First-principles data

Formula  Space group  Theory  Result
pyrochlore Tm2Mn2O7  -  r2SCAN+U  N_v at 300 K 2.1e+20 per cm³; splitting between the top valence band and the next same-spin band 0.00 eV; energy spacing ΔE between the α- and β-spin valence-band tops 0.02 eV
BaUS3  Imma  r2SCAN+rVV10  N_v at 300 K 1.9e+20 per cm³; splitting between the top valence band and the next same-spin band 0.00 eV; energy spacing ΔE between the α- and β-spin valence-band tops 1.47 eV
triclinic LiTiV2O6  P1  r2SCAN+U  N_v at 300 K 4.7e+20 per cm³; splitting between the top valence band and the next same-spin band 0.15 eV; energy spacing ΔE between the α- and β-spin valence-band tops 2.19 eV
monoclinic Ba2AlAmO5  P2_1  r2SCAN meta-GGA  N_v at 300 K 1.7e+21 per cm³; splitting between the top valence band and the next same-spin band 0.00 eV; energy spacing ΔE between the α- and β-spin valence-band tops 2.78 eV
monoclinic Na2IrH2F8  C2/m  r2SCAN meta-GGA  N_v at 300 K 8.2e+20 per cm³; splitting between the top valence band and the next same-spin band 0.00 eV; energy spacing ΔE between the α- and β-spin valence-band tops 0.26 eV
rhombohedral NaNi2RuO6  R3  r2SCAN+U  N_v at 300 K 1.6e+21 per cm³; splitting between the top valence band and the next same-spin band 0.03 eV; energy spacing ΔE between the α- and β-spin valence-band tops 0.37 eV
In2NpBr6  P21/c  r2SCAN+rVV10  N_v at 300 K 6.6e+19 per cm³; splitting between the top valence band and the next same-spin band 0.00 eV; energy spacing ΔE between the α- and β-spin valence-band tops 0.08 eV
triclinic MgV2O2(PO4)2  P1  r2SCAN+U  N_v at 300 K 4.9e+20 per cm³; splitting between the top valence band and the next same-spin band 0.11 eV; energy spacing ΔE between the α- and β-spin valence-band tops 1.33 eV
tetragonal CdZnSn2Sb4  I-4  HSE06 + spin-orbit coupling  N_v at 300 K 5.7e+18 per cm³
trigonal RbIrIO6  P312  r2SCAN meta-GGA  N_v at 300 K 1e+20 per cm³; splitting between the top valence band and the next same-spin band 0.45 eV; energy spacing ΔE between the α- and β-spin valence-band tops 0.22 eV
triclinic C10H26Co3N4O20P4  P-1  r2SCAN+U+rVV10  N_v at 300 K 8.8e+20 per cm³; splitting between the top valence band and the next same-spin band 0.07 eV; energy spacing ΔE between the α- and β-spin valence-band tops 0.00 eV
cubic Rb2CrF6  Fm-3m  r2SCAN+U  N_v at 300 K 2.5e+21 per cm³; splitting between the top valence band and the next same-spin band 0.00 eV; energy spacing ΔE between the α- and β-spin valence-band tops 1.60 eV
rhombohedral K3In3RhO8  R-3m  r2SCAN meta-GGA  N_v at 300 K 2.8e+20 per cm³; splitting between the top valence band and the next same-spin band 0.00 eV; energy spacing ΔE between the α- and β-spin valence-band tops 0.21 eV
orthorhombic Rb5GdO4  Pmmn  r2SCAN+rVV10  N_v at 300 K 3.5e+20 per cm³; splitting between the top valence band and the next same-spin band 0.00 eV; energy spacing ΔE between the α- and β-spin valence-band tops 0.02 eV
YbFeTeO6  P-31c  r2SCAN+U  N_v at 300 K 1.8e+20 per cm³; splitting between the top valence band and the next same-spin band 0.00 eV; energy spacing ΔE between the α- and β-spin valence-band tops 0.61 eV
NiTcF6  R-3  r2SCAN+U  N_v at 300 K 8.1e+20 per cm³; splitting between the top valence band and the next same-spin band 0.04 eV; energy spacing ΔE between the α- and β-spin valence-band tops 1.71 eV